DFT results

Formula & Symmetry & Functional & Result \\
\hline
CdSb2 & Pa-3 & MS-B86bl & volume of the conventional unit cell (Z = 4) 342.1 Å³; volume per atom 28.50 Å³ \\
Ru5NiGe3Si3 & Imm2 & SevenNet-l3i5 (machine-learned potential) & volume of the conventional unit cell 316.4 Å³; number of atoms in the cell 24 \\
PtSn15Te16 & Im-3m & r²SCAN+rVV10 & volume of the conventional unit cell 1968 Å³; number of formula units Z 2 \\
MgLu2Zn & Fm-3m & MS0 & volume of the conventional unit cell 358.2 Å³; number of atoms in the cell 16 \\
Na2CdGeSe4 & I-4 & PBEsol & volume of the conventional unit cell 449.1 Å³; number of formula units Z 2 \\
corundum-type In2O3 & R-3c & LDA & volume of the conventional unit cell (hexagonal axes) 377.8 Å³; number of formula units Z 6 \\
cubic Mo4GaS8 & - & PBE & volume of the conventional unit cell (52 atoms) 945.2 Å³ \\
LuPd4 & I4/m & HSE03 & volume of the conventional unit cell 166.4 Å³; number of formula units Z 2 \\
B4NPAs2 & Pmm2 & GFN1-xTB (tight binding) & volume of the conventional unit cell 115.7 Å³; number of formula units Z 1 \\
V2Pd2GeSi & Pmc21 & PET-OMat-S (machine-learned potential) & volume of the conventional unit cell 176.1 Å³; number of formula units Z 2; volume per atom 14.67 Å³ \\
Li8RhS6 & R-3 & r2SCAN & volume of the conventional unit cell (hexagonal axes, Z = 3) 691.6 Å³ \\
Sn2SiGeO8 & Pmmm & PBEsol & volume of the conventional unit cell 250.7 Å³; number of formula units Z 2 \\
BaAl4 & I4/mmm & RPBE & volume of the conventional unit cell 242.6 Å³; number of atoms in the cell 10; volume per atom 24.26 Å³ \\
CaGaGe & P63/mmc & r2SCAN & volume of the conventional unit cell (12 atoms) 265.6 Å³ \\
Ca8Mg5Zn & Cmmm & PBEsol & volume of the conventional unit cell (28 atoms) 869.7 Å³; volume per atom 31.06 Å³ \\
SnSi3O8 & C2 & LDA & volume of the conventional unit cell 340.3 Å³; number of atoms in the cell 24 \\
In4Sb3As & P-43m & PET-OMat-S (machine-learned potential) & volume of the conventional unit cell 278.0 Å³; number of formula units Z 1 \\
NaCl-type SnSe & - & LDA & volume of the conventional unit cell 204.5 Å³; number of formula units Z 4 \\
WMoS4 & P-6m2 & optB88-vdW & volume of the conventional unit cell 110.4 Å³; number of formula units Z 1; volume per atom 18.40 Å³ \\
SnO2 & P42/nmc & revPBE & volume of the conventional unit cell 72.51 Å³; number of atoms in the cell 6 \\
Zn2AsN3 & Cmc21 & PBEsol & volume of the conventional unit cell 274.2 Å³; number of atoms in the cell 24; volume per atom 11.43 Å³ \\
Cd2Zn3S2Te3 & R3m & PET-OMat-S+D3(BJ) (machine-learned potential) & volume of the conventional unit cell (hexagonal axes, 30 atoms) 808.4 Å³; volume per atom 26.95 Å³ \\
LuNa2GaS4 & I-4 & PBEsol & volume of the conventional unit cell 405.8 Å³; number of atoms in the cell 16 \\
PdAu3In & P3m1 & PET-OMat-S (machine-learned potential) & volume of the conventional unit cell (5 atoms) 101.6 Å³ \\